compound; symmetry; theory; remark; result; measured
Zn2MnSbO6; P1; r2SCAN+U and HSE06; -; "electronic permittivity 4.49; ionic permittivity 10.7; refractive index 2.12; birefringence 0.152; reflectance below the gap 0.129; electronic polarisability 13.8 Å³ per formula unit"; -
K2SeBr6; Fm-3m; r2SCAN and r2SCAN+rVV10; has imaginary modes; "electronic permittivity 4.49; refractive index 2.12; birefringence 0.000; reflectance below the gap 0.129; electronic polarisability 35.7 Å³ per formula unit; highest polar longitudinal frequency 257 cm-1"; -
SnSb2Te4; R-3m; r2SCAN and r2SCAN+rVV10; -; "electronic permittivity 41.1; ionic permittivity 244; refractive index 6.41; birefringence 1.352; reflectance below the gap 0.533; electronic polarisability 50.5 Å³ per formula unit"; -
In2MgGeO6; R3; HSE06; -; "electronic permittivity 3.80; refractive index 1.95; birefringence 0.054; reflectance below the gap 0.103; electronic polarisability 12.7 Å³ per formula unit"; -
Mn2Sr3O6; I4/mmm; HSE06; -; "electronic permittivity 4.39; refractive index 2.10; birefringence 0.106; reflectance below the gap 0.125; electronic polarisability 18.8 Å³ per formula unit"; -
chalcocyanite (CuSO4); -; PBEsol; -; electronic permittivity 8.36; -
CuV5O12; C2; PBEsol+U; -; "electronic permittivity 8.17; ionic permittivity 6.41; refractive index 2.86; birefringence 0.478; reflectance below the gap 0.232; electronic polarisability 40.0 Å³ per formula unit"; -
Ga2Si2O7; P21/c; r2SCAN; -; "electronic permittivity 3.03; ionic permittivity 5.09; refractive index 1.74; birefringence 0.033; reflectance below the gap 0.073; electronic polarisability 11.6 Å³ per formula unit"; -
Hg2BeTe3; Cmc21; r2SCAN; -; "electronic permittivity 10.37; lowest optical vibration at Γ 22 cm⁻¹; highest vibration at Γ, with the longitudinal shift 440 cm⁻¹; mean frequency of the polar vibrations 67 cm⁻¹"; -
MnGeO4; Cmmm; r2SCAN+U and HSE06; -; "electronic permittivity 5.85; ionic permittivity 10.5; refractive index 2.42; birefringence 0.366; reflectance below the gap 0.172; electronic polarisability 8.23 Å³ per formula unit"; -
beryl (Al2Be3Si6O18); -; HSE06+D3; -; electronic permittivity 2.39; -
inverse spinel Mg2TiO4; Imma; HSE06; -; "electronic permittivity 3.63; refractive index 1.91; birefringence 0.223; reflectance below the gap 0.097; electronic polarisability 8.36 Å³ per formula unit"; Mg2TiO4 (cubic, Fd-3m): refractive index 1.959 (at 589 nm)
LiAlSi2O6·H2O; P1; r2SCAN; -; "electronic permittivity 2.31; ionic permittivity 2.50; refractive index 1.52; birefringence 0.016; reflectance below the gap 0.042; electronic polarisability 10.6 Å³ per formula unit"; LiAlSi2O6(H2O) (bikitaite): refractive index 1.51 (at 589 nm, least principal value)
Ca2GeS3; Immm; HSE06; -; "electronic permittivity 7.45; refractive index 2.73; birefringence 0.572; reflectance below the gap 0.215; electronic polarisability 21.7 Å³ per formula unit"; -
Ba2SrO3; P-3m1; HSE06; -; "electronic permittivity 3.60; refractive index 1.90; birefringence 0.000; reflectance below the gap 0.096; electronic polarisability 13.2 Å³ per formula unit"; -
TiMgNd2O6; P21/c; HSE06; -; "electronic permittivity 4.38; refractive index 2.09; birefringence 0.040; reflectance below the gap 0.125; electronic polarisability 15.1 Å³ per formula unit"; -
RbNbO9S2; Pnma; r2SCAN; has imaginary modes; "electronic permittivity 2.70; refractive index 1.64; birefringence 0.154; reflectance below the gap 0.059; electronic polarisability 17.0 Å³ per formula unit; highest polar longitudinal frequency 1366 cm-1"; -
NiMg31O32; Pm-3m; r2SCAN+U and HSE06; -; "electronic permittivity 3.03; ionic permittivity 6.72; refractive index 1.74; birefringence 0.000; reflectance below the gap 0.073; electronic polarisability 57.2 Å³ per formula unit"; -
Sc2La2BaO7; P42/mnm; HSE06; -; "electronic permittivity 4.15; refractive index 2.04; birefringence 0.006; reflectance below the gap 0.116; electronic polarisability 21.4 Å³ per formula unit"; -
Ba2ZnAsP; Pmmn; r2SCAN and r2SCAN+rVV10; -; "electronic permittivity 9.43; ionic permittivity 11.0; refractive index 3.07; birefringence 0.504; reflectance below the gap 0.259; electronic polarisability 26.0 Å³ per formula unit"; -
Mg2SeS; R-3m; r2SCAN; -; "electronic permittivity 5.33; ionic permittivity 10.7; refractive index 2.31; birefringence 0.009; reflectance below the gap 0.157; electronic polarisability 10.7 Å³ per formula unit"; -
SrYO4B; Pnma; r2SCAN; -; "electronic permittivity 3.13; ionic permittivity 7.52; refractive index 1.77; birefringence 0.043; reflectance below the gap 0.077; electronic polarisability 9.50 Å³ per formula unit"; -
GaScTeO6; P-31c; HSE06; -; "electronic permittivity 3.78; refractive index 1.94; birefringence 0.078; reflectance below the gap 0.103; electronic polarisability 11.5 Å³ per formula unit"; -
BaAcGaTiO6; F-43m; r2SCANh; -; "electronic permittivity 4.71; lowest optical vibration at Γ 86 cm⁻¹; highest vibration at Γ, with the longitudinal shift 767 cm⁻¹"; -